r2SCAN run on Sr2CaMoO6 (Pmmn) finished: total magnetic moment = 0.00 μB/formula unit
r2SCAN+rVV10 run on iron diselenide (Cmce) finished: total magnetic moment = 0.00 μB/formula unit
r2SCAN+U+rVV10 run on CuGa3O5 (P-6m2) finished: total magnetic moment = 0.00 μB/formula unit
r2SCAN run on Ca2RuO6 (P42/mnm) (remark: the magnetic order is undecided) finished: total magnetic moment = 0.00 μB/formula unit
HSE06+D3 run on HgCd3Ge2S8 (P-4) finished: total magnetic moment = 0.00 μB/formula unit
r2SCAN run on Ta2FeCoRh2Zn2 (P-4m2) finished: total magnetic moment = 0.2 μB/formula unit
r2SCAN run on Sr2HgF6 (I4/mmm) finished: total magnetic moment = 0.00 μB/formula unit
r2SCAN run on Y3GaC (Pnma) finished: total magnetic moment = 0.00 μB/formula unit
r2SCAN+rVV10 run on AgHg2GaSe2S2 (Cm) finished: total magnetic moment = 0.00 μB/formula unit
TPSS run on Mg2Mn2N (P4/mmm) finished: total magnetic moment = 0.00 μB/formula unit
r2SCAN run on MgRu4Sn3 (R-3m) finished: total magnetic moment = 0.00 μB/formula unit
r2SCAN+U run on SrLa2Cu2O6 (I4/mmm) finished: total magnetic moment = 0.00 μB/formula unit
r2SCAN+rVV10 run on Bi2PdHfO6 (Pmna) finished: total magnetic moment = 0.00 μB/formula unit
PBEsol run on layered LiTiO2 (R-3m) finished: total magnetic moment = 0.00 μB/formula unit
r2SCAN run on Zr5Al4 (P63/mcm) finished: total magnetic moment = 0.00 μB/formula unit
PBE run on AuMnSn (F-43m) finished: total magnetic moment = 4.10 μB/formula unit
HSE06 run on Tl2MnF6 (P4/nmm) finished: total magnetic moment = 0.00 μB/formula unit
r2SCAN+rVV10 run on Tl6TaCl12 (R-3) finished: total magnetic moment = 0.78 μB/formula unit
PBEsol run on Co3Sn2 (P4/mmm) (remark: doubtful; another spin order may be lower) finished: total magnetic moment = 2.60 μB/formula unit
PBEsol+SOC run on CrIr7 (Fm-3m) finished: total magnetic moment = 1.35 μB/formula unit
r2SCAN run on MnIr5 (C2/m) finished: total magnetic moment = 0.00 μB/formula unit
r2SCAN run on Sc2CoGeSi (C2/m) (remark: the magnetic order is undecided) finished: total magnetic moment = 0.00 μB/formula unit
PBEsol run on MnPtNi6 (P4/mmm) (remark: another spin order may be lower) finished: total magnetic moment = 6.58 μB/formula unit
r2SCAN run on Cs2AgCeBr6 (Fm-3m) finished: total magnetic moment = 1.0 μB/formula unit